{"compound": "Rh4Pt4In2P", "space_group": "P4/mmm, no. 123", "method": "r2SCAN", "volume of the unit cell [Å³]": 169.1, "number of formula units Z": 1, "volume per atom [Å³]": 15.37}
{"compound": "Cu2Al3", "space_group": "P-3m1", "method": "PBEsol", "volume of the conventional unit cell [Å³]": 73.09, "number of atoms in the cell": 5}